Computed values

KSr3Cu3Si5 in P3m1 / r2SCAN+rVV10 (remark: the magnetic order is undecided) / magnetic moment per formula unit 0.73 μB
Y2O2Se in P-3m1 / DFT (r2SCAN) / M_tot 0.00 μB per formula unit
BiMn2InO6 in R3 / RPBE / total spin moment per formula unit 8.0 μB
YMnSi in P4/nmm / mBEEF (remark: other calculations of this phase find no net moment) / total magnetization per formula unit 1.98 μ_B
AlTiTaO6 in P4_2nm / DFT (r2SCAN) / total magnetization per formula unit 0.00 μ_B
CaBe2Ge2-type TbIr2Si2 / r2SCAN+SOC (remark: other calculations of this phase find no net moment) / net magnetic moment 6.12 μB/formula unit
Ni3Nb7O20 in P-1 / DFT (r2SCAN) (remark: the magnetic order is undecided) / magnetic moment per formula unit 5.03 μB
ZrTaCoSi2 in I-4m2 / DFT (PBEsol) (remark: another spin order may be lower) / magnetic moment per formula unit 1.61 μB
CoNi8 in I4/mmm / DFT (r2SCAN) / magnetic moment 7.87 μB per formula unit
MnTiVO4 in Cm / hybrid DFT (HSE06) (remark: not the ground state) / net magnetic moment 7.14 μB/formula unit
cubic MnZrF6 in Fm-3m / DFT (PBEsol) (remark: other calculations of this phase find no net moment) / net moment 5.00 μB/formula unit
Cs2MnTe2 in Ibam / DFT (r2SCAN) / magnetic moment 0.00 μB per formula unit